DFT results

Na2ZrGe2SO6 (P1) (distant pair) was studied in HSE06 (remark: doubtful: the reference from which the result counts may be unsound), where its interaction energy of the pair (negative for attraction) equals 0.686 eV.